Computed values

Cd₃GeN (space group Pm3̄m); WC; unit cell volume (Z = 1): 94.02 Å³
Ni₈Cu₃ (space group C2/m); DFT-PBEsol; volume of the conventional unit cell (22 atoms): 233.3 Å³
MgHg₂Zn₂S₅ (space group Imm2); PET-OMAD-S (machine-learned potential); unit cell volume: 443.4 Å³; number of atoms in the cell: 20; volume per atom: 22.17 Å³
Co₂Fe₃Ni₃ (space group P4mm); MACE-MPA-0 (machine-learned potential); cell volume (8 atoms): 91.04 Å³
Sr₂GeO₄ (strontium orthogermanate) (space group Fddd); r2SCAN+D3(BJ); unit cell volume (Z = 8): 887.9 Å³
hcp iron (space group P6₃/mmc); WC; unit cell volume: 19.70 Å³; number of atoms in the cell: 2
half-Heusler LuPdSb (space group F-43m); r2SCAN+rVV10; conventional cell volume (Z = 4): 269.0 Å³
silver subfluoride (Ag2F) (space group P-3m1); DFT-PBEsol; conventional cell volume: 43.07 Å³; number of formula units Z: 1
Na₂AgF₃ (space group Immm); DFT-PBEsol; cell volume (Z = 2): 159.1 Å³
MgGeSe₃ (space group C2/m); DFT-r2SCAN; unit cell volume (Z = 4): 490.8 Å³
AgAl₅Se₈ (space group F4̄3m); PET-MAD-S 1.6 (machine-learned potential); volume of the unit cell (Z = 4): 1226 Å³
Ta₄V₃ (space group P6/mmm); DFT-r2SCAN; cell volume: 113.1 Å³; number of formula units Z: 1
Ti₂CoGa (space group F4̄3m); SevenNet-l3i5 (machine-learned potential); unit cell volume: 227.0 Å³; number of formula units Z: 4
Ir₄SiP (space group P4/mmm); DFT-r2SCAN; cell volume: 86.76 Å³; number of atoms in the cell: 6
YV3O9 (space group C2/c); DFT-HSE06; conventional cell volume: 962.0 Å³; number of formula units Z: 4
SrZn₂Ge₂ (space group I4/mmm); DFT-r2SCAN; conventional cell volume (10 atoms): 202.6 Å³